Calculated properties

monoclinic C6F4Br2 (space group P2_1/c) by r2SCAN+D3(BJ) → cell volume (24 atoms) 382.9 Å³
GaS (space group R3m) by DFT (LDA) → volume of the conventional unit cell (hexagonal axes) 247.8 Å³, number of atoms in the cell 12, volume per atom 20.65 Å³
hexagonal ZrAgZn (space group P6_3/mmc) by DFT-r2SCAN → volume of the unit cell (6 atoms) 105.8 Å³, volume per atom 17.64 Å³
BaMn2P2 (space group I4/mmm) by revPBE → cell volume 208.1 Å³, number of atoms in the cell 10
trigonal Rb2LiCrI6 (space group P-3m1) by DFT-r2SCAN → unit-cell volume (10 atoms) 394.5 Å³
cubic Ti4Ni2O (space group Fd-3m) by optB88-vdW → volume of the conventional unit cell 1439 Å³, number of formula units Z 16
LaInGaAl2 (space group Cmcm) by DFT-HSE06 → volume of the unit cell 447.5 Å³, number of atoms in the cell 20, volume per atom 22.38 Å³
orthorhombic KCuS (space group Cmcm) by PET-MAD-S 1.6 (machine-learned potential) → conventional cell volume (12 atoms) 258.5 Å³
orthorhombic HfTaB4 (space group Immm) by DFT-PBEsol → conventional cell volume (12 atoms) 112.2 Å³
HfTiNbCu (space group P4mm) by mBEEF → cell volume 66.63 Å³, number of formula units Z 1, volume per atom 16.66 Å³
tetragonal chromium(III) tantalate (CrTaO4) (space group I4_1md) by DFT-r2SCAN → conventional cell volume (24 atoms) 260.9 Å³, volume per atom 10.87 Å³
rhombohedral strontium zincate (SrZnO2) (space group R-3m) by rigid-ion Morse (force field) (remark: doubtful: it relaxed to a cell whose proportions differ from the given one's by over 8%) → volume of the unit cell (hexagonal axes, 12 atoms) 235.9 Å³
monoclinic Ce5ThP6 (space group C2/m) by DFT-r2SCAN → volume of the unit cell (Z = 2) 624.2 Å³, volume per atom 26.01 Å³
TaTiRu2 (space group P4/mmm) by PET-OMat-S (machine-learned potential) → unit cell volume (4 atoms) 61.06 Å³
tetragonal BaAu3Ga4 (space group P4/mmm) by DFT-r2SCAN → unit cell volume 171.9 Å³, number of formula units Z 1
Ta3TiMn8Al4 (space group Pm-3m) by SevenNet-0 (machine-learned potential) → volume of the conventional unit cell (Z = 1) 214.8 Å³, volume per atom 13.43 Å³
D022 vanadium trialuminide (space group I4/mmm) by MACE-MPA-0 (machine-learned potential) → volume of the conventional unit cell (Z = 2) 113.8 Å³
rhombohedral Al4Nb3C6 (space group R-3m) by DFT-r2SCAN → cell volume V (hexagonal axes) 439.0 Å³, number of atoms in the cell 39, volume per atom 11.26 Å³
B2 WMo by DFT-PBE → volume of the conventional unit cell 31.97 Å³, number of formula units Z 1
orthorhombic PaIrZn (space group Pnma) by DFT-PBEsol → unit cell volume 220.8 Å³, number of formula units Z 4
monoclinic K2ScBiTe4 (space group P2/m) by DFT-PBEsol → cell volume V (8 atoms) 270.4 Å³
Zr5S2 (space group C2/c) by MACE-MPA-0 (machine-learned potential) (remark: doubtful: it relaxed to a cell whose proportions differ from the given one's by over 8%) → unit cell volume 557.0 Å³, number of formula units Z 4
3R-tantalum(IV) selenide (space group R3m) by PBE+D3(BJ) → conventional cell volume (hexagonal axes, 9 atoms) 191.1 Å³
D019 trititanium aluminide by DFT (LDA) → unit cell volume 125.6 Å³, number of atoms in the cell 8